Simulation summary

We ran r²SCAN on Zn₃BeSe₄ (space group Pm, No. 6) (under biaxial strain of +2.4% in the (010) plane, other dimensions fixed) and found that its softest optical mode frequency at q = 0 (negative if unstable) is 60.91 cm-1, its average electronic part of the relative permittivity is 6.135 and its direction-averaged n(0) is 2.477.
When WNaF₅ (space group C2/c, No. 15) is calculated with r²SCAN+U shifted to the HSE06 gap, the computed absorption onset relative to the band gap is 1.04 eV, the direct optical absorption onset E_onset at 10 μm⁻¹ is 4.29 eV, the absorption coefficient at 589 nm from direct transitions is 0.00 per μm and the η_max of an ideal 0.5 μm thick solar cell (direct transitions only) is 0.5 %.